Calculated properties

Crystal & Space group & Method & Result \\
\hline
NbTiC2 & P4/mmm & DFT-PBE & cell volume V 42.96 Å³; number of atoms in the cell 4; volume per atom 10.74 Å³ \\
TiGe & Pnma & DFT-r2SCAN & unit-cell volume 127.7 Å³; number of formula units Z 4 \\
Zr3Ti5N4 & Imm2 & r2SCAN+SOC & unit-cell volume 329.4 Å³; number of atoms in the cell 24; volume per atom 13.73 Å³ \\
BaAg & Pnma & DFT-PBEsol & volume of the conventional unit cell (Z = 4) 272.7 Å³ \\
Hg2Cd3S4Se & R3m & DFT-r2SCAN & unit cell volume (hexagonal axes) 789.6 Å³; number of formula units Z 3 \\
NaZrAsO5 & C2/c & SevenNet-0 (machine-learned potential) & cell volume 462.0 Å³; number of atoms in the cell 32 \\
Rb5CuBi2 & R-3m & PET-OMat-S+D3(BJ) (machine-learned potential) & unit-cell volume (hexagonal axes, 24 atoms) 977.6 Å³ \\
D03 Mg3La & - & WC & unit cell volume (Z = 4) 411.1 Å³ \\
TaTcIrAl & P4/nmm & MS1 & cell volume 117.6 Å³; number of formula units Z 2 \\
Mn2GaAl3B2 & Pmmn & DFT-r2SCAN & conventional cell volume 192.3 Å³; number of atoms in the cell 16 \\
TiFeGe2 & Pbam & DFT-r2SCAN & unit-cell volume 691.2 Å³; number of atoms in the cell 48 \\
Sc3AlB2N6 & Cm & PET-MAD-S 1.6 (machine-learned potential) & conventional cell volume 254.5 Å³; number of formula units Z 2 \\
CTiO4 & F-43m & MACE-MPA-0 (machine-learned potential) & conventional cell volume 395.2 Å³; number of formula units Z 4 \\
baddeleyite-type NbNO & P21/c & SevenNet-l3i5+D3(BJ) (machine-learned potential) & unit cell volume (12 atoms) 130.9 Å³ \\
KMoIn2F6 & Fm-3m & MACE-MPA-0 (machine-learned potential) & volume of the unit cell (40 atoms) 796.7 Å³; volume per atom 19.92 Å³ \\
Mn4FeCo7Zn8 & P1 & DFT-r2SCAN & conventional cell volume (Z = 1) 253.8 Å³ \\
TiSiC2 & R3m & DFT-PBEsol & unit cell volume (hexagonal axes) 139.6 Å³; number of atoms in the cell 12 \\
Zr2MoAu & P4/mmm & DFT-r2SCAN & cell volume V (4 atoms) 76.80 Å³ \\
MgIrNiGa & F-43m & DFT-r2SCAN & volume of the conventional unit cell (16 atoms) 214.9 Å³; volume per atom 13.43 Å³ \\
Sc2Mn2N3Cl3 & P-6m2 & SevenNet-l3i5 (machine-learned potential) & unit cell volume (10 atoms) 158.0 Å³ \\
RbBa2(N3)5 & P2/c & DFT-r2SCAN & cell volume (36 atoms) 576.7 Å³; volume per atom 16.02 Å³ \\
chalcopyrite zinc germanium diphosphide & I-42d & DFT-r2SCAN & unit cell volume (16 atoms) 318.4 Å³; volume per atom 19.90 Å³ \\
Ba2LaTaO6 & C2/m & r2SCAN+D3(BJ) & volume of the conventional unit cell (20 atoms) 321.0 Å³; volume per atom 16.05 Å³ \\
Ru5Pt3Al8 & Pm-3m & DFT-r2SCAN & cell volume V (16 atoms) 215.2 Å³ \\
Ca2Pt8Si & Amm2 & DFT-r2SCAN & cell volume 399.3 Å³; number of atoms in the cell 22; volume per atom 18.15 Å³ \\
HgPb2Cl4 & C2/m & DFT-PBEsol & conventional cell volume 482.5 Å³; number of atoms in the cell 14 \\
γ-copper monoiodide & - & PET-MAD-S 1.6 (machine-learned potential) & unit cell volume 217.3 Å³; number of formula units Z 4 \\
Na2Sn2S3 & C2/c & r2SCAN+rVV10 & cell volume V (Z = 4) 709.8 Å³ \\
UZr2N3 & P-3m1 & DFT-r2SCAN & volume of the unit cell (Z = 1) 77.34 Å³ \\
AgCuSF6 & P1 & r2SCAN+rVV10 & unit cell volume 956.9 Å³; number of atoms in the cell 72; volume per atom 13.29 Å³ \\
MoS (molybdenum monosulfide) & Pm & r2SCAN+rVV10 & volume of the conventional unit cell (Z = 38) 1301 Å³ \\
HfZrPt2S8 & P2/m & PET-OMat-S+D3(BJ) (machine-learned potential) & cell volume 239.4 Å³; number of formula units Z 1; volume per atom 19.95 Å³ \\